PET-MAD-S 1.6 (machine-learned potential) gives BaAu₂ (space group P6/mmm, no. 191) a volume of the conventional unit cell (Z = 1) of 84.72 Å³.
r2SCAN+rVV10 gives SnSc₂Se₄ (space group R-3m, no. 166) a volume of the conventional unit cell (hexagonal axes) of 529.0 Å³ and a number of formula units Z of 3.